DFT results

formula; space group; case; theory; remark; result; lab value
tetragonal Co₂PdGe₂; P4/mbm; -; hybrid DFT (HSE06); -; theoretical band gap 0.00 eV; -
orthorhombic In₃S₄; Cmmm; uniaxial strain ∥ [010]: -3%; vdW-DF-cx; doubtful; energy relative to the unstrained cell 7.172 meV/atom; -
monoclinic yttrium orthoniobate; P2₁/c; -; RS-DDH; -; theoretical band gap 3.95 eV; YNbO4 (C2/c): optical gap 4.3 eV (luminescence excitation spectrum)
monoclinic Rb₂AuCuSe₂; C2/m; -; SOGGA11; -; lowest optical phonon at the zone centre (negative if imaginary) 28.68 cm⁻¹; -